Calculated properties

Formula	Symmetry	Functional	Result
CaPdTe	P63mc	r²SCAN	cell volume (6 atoms) 144.6 Å³
NbSn2PtSe8	P2/m	rVV10	conventional cell volume 304.3 Å³; number of formula units Z 1; volume per atom 25.36 Å³
BaSrLaTaO6	Cm	PBEsol	unit cell volume 307.5 Å³; number of atoms in the cell 20
gallium aluminum nitride Ga₃AlN₄	#215	r²SCAN	unit cell volume 89.04 Å³; number of formula units Z 1
CoAg2Sn4	C2/m	PET-OMat-S (machine-learned potential)	conventional cell volume 303.5 Å³; number of atoms in the cell 14; volume per atom 21.68 Å³
CdGaAsO	#147	r²SCAN+rVV10	cell volume V (24 atoms) 511.7 Å³
AuCu4	I4/m	PET-OMat-S (machine-learned potential)	unit cell volume 131.0 Å³; number of formula units Z 2
MgZnGeO₄	#74	MACE-MPA-0+D3(BJ) (machine-learned potential)	cell volume 294.6 Å³; number of atoms in the cell 28